First-principles data

- lanthanum borate (LaBO₃) (#62), (101) surface plane, against: GaN: band alignment (HSE06, as a correction to r2SCAN) HSE06 conduction band offset relative to GaN 3.23 eV, hole barrier height Φh from GaN (HSE06) 0.24 eV, lower of the electron and hole barriers from GaN (HSE06, most stable facet) 0.24 eV